Calculated properties

TlK2As (Pbcm, orthorhombic) | r2SCAN+rVV10 | states at the Fermi level: 0.15 per eV per atom
Sr2CuGe (P21/m) | r2SCAN | states at the Fermi level: 0.42 per eV per atom
Mo5W7 (Cmmm, orthorhombic) | r2SCAN | states at the Fermi level: 0.46 per eV per atom
Ir2Ba4O9 (P-3m1, trigonal) | r2SCAN | states at the Fermi level: 0.17 per eV per atom
NaRh2P4O14 (P-1, triclinic) | r2SCAN | states at the Fermi level: 0.28 per eV per atom
Pd3LaB (P4mm, tetragonal) | r2SCAN | states at the Fermi level: 0.19 per eV per atom
Ti3Co4In (P4/mmm) | r2SCAN | states at the Fermi level: 0.35 per eV per atom
In2RhNiLa6 (P-1, triclinic) | r2SCAN | states at the Fermi level: 0.78 per eV per atom